DFT results

When MnHf(AsO4)2 (space group I-4m2) is calculated with r2SCAN+U shifted to the HSE06 gap, the long-wavelength refractive index is 1.89, the electronic dielectric constant is 3.59, the 589 nm refractive index is 1.92, the optical anisotropy Δn in the long-wavelength limit is 0.110, the optical anisotropy Δn (589 nm) is 0.114 and the Abbe number (ν_d) is 46.
When Na3Li2AlSi2O8 (space group Cmce) is calculated with r2SCAN shifted to the HSE06 gap, the long-wavelength refractive index is 1.55, the electronic dielectric constant is 2.40, the 589 nm refractive index is 1.56, the optical anisotropy Δn in the long-wavelength limit is 0.003, the optical anisotropy Δn (589 nm) is 0.004 and the Abbe number (ν_d) is 67.